Within r2SCAN, rhenium (space group R-3m, rhombohedral) is found to have a unit cell volume (hexagonal axes, 15 atoms) of 220.7 Å³. TiPtGa (space group P63/mmc, hexagonal) was studied in r2SCAN, where its volume of the unit cell (Z = 2) equals 91.62 Å³.